When Rh8SbTe2 (Immm) is calculated with r²SCAN, the colour CIELAB (L*) is 84, the colour CIELAB (a*) is 0.00, the colour CIELAB (b*) is 3 and the colour CIELAB (C*) is 4. When silicon on the aluminum site in CuAlTeS (No. 9) (at the defect's most favorable μ limit) is calculated with r2SCAN with HSE06 band edges, the formation energy with Fermi level in mid gap is 1.25 eV. When Fe2Ga (No. 194) is calculated with r²SCAN, the states at the Fermi level is 0.63 per eV per atom. We ran r²SCAN on Cs3In5Ga4 (No. 119) and found that its electron density of states mass is 0.32 m_e, its effective density of conduction states at 300 K is 4.5e+18 per cm³, its distance to the next conduction band is 0.52 eV, its hole mass is 0.31 m_e, its hole density of states mass is 1.2 m_e and its effective density of valence states at 300 K is 3.2e+19 per cm³. When GdCo2B2 (I4/mmm) is calculated with GGA-PBEsol, the resistivity at 300 K (a) is 18 μΩ cm and the resistivity at 300 K (c) is 8.9 μΩ cm. When Sr3FeVReO9 (No. 186) is calculated with r²SCAN, the ratio of the second-greatest to the greatest of the three principal plasma energies is 1, the share of sunlight that a flat surface absorbs is 76 %, the plasmonic quality −ε1/ε2 at 555 nm is 0.00, the reflectance at 555 nm is 15 % and the contrast of the reflectance between polarisations at 555 nm is 8 points. When Cu(O2)F (No. 31) is calculated with r²SCAN, the mean electron mass is 1.20 electron masses. We ran HSE on hydrogen on the oxygen site in ZrO2 glass (avg. over sites, E_F = 0 at the VBM, H2 and O2 molecule references) (remark: this method failed its lab check; a learned potential made the glass) and found that its formation energy (charge +1) is 0.63 eV and its formation energy (charge 0) is 5.21 eV. When MgRhPd2B (No. 123) is calculated with r²SCAN, the interband ε2 (0.5 eV) is 30, the interband ε2 (0.75 eV) is 34, the interband ε2 (1 eV) is 39, the interband ε2 (1.25 eV) is 38, the interband ε2 (1.5 eV) is 34 and the interband ε2 (2 eV) is 35. We ran r²SCAN on Ti2Ru5AlB2 (No. 127) and found that its shear modulus is 136 GPa, its Young's modulus is 347 GPa, its Poisson ratio is 0.27, its density is 8.68 g/cm³, its hydrostatic bulk modulus is 257 GPa and its universal anisotropy index is 0.06. We ran r²SCAN on a NiSi/GaSb (100) Schottky contact and found that its interface energy is 1.23 J/m². We ran r²SCAN on Li4CoFeS4 (No. 8) and found that its energy of formation is -1.07 eV per atom.